Computed values

## C16H26Cu2N4O12 in P-1
r2SCAN+rVV10 results
calculated band gap E_g: 1.30 eV

## P42/mnm TiO2(100) on P21/c ZrO2(110)
r2SCAN+rVV10 results
ideal work of separation (W_sep): 1.17 J/m²
shortest nearest-neighbour distance across the interface: 1.84 Å
interface dipole: 1.36 eV

## Rb2CoPu3O12 in R-3m
DFT-r2SCAN results
energy above hull (E_hull): 101 meV per atom
crystal binding energy relative to isolated atoms: 5.07 eV atom⁻¹
calculated density: 6.55 g/cm3
E_form (SOC): -2.381 eV atom⁻¹

## Ba3Mg3In8 in Immm
DFT-r2SCAN results
width of the photon-energy range with hyperbolic dispersion: 0.00 eV
mean ε2 over 800–2500 nm (interband only, no Drude term): 36